Computed values

crystal & space group & functional & avg. Bader charge (K) [e] & avg. Bader charge (Na) [e] & avg. Bader charge (In) [e] \\
\hline
In₉Na₃K & Cmce & r2SCAN & 0.75 & 0.81 & -0.35 \\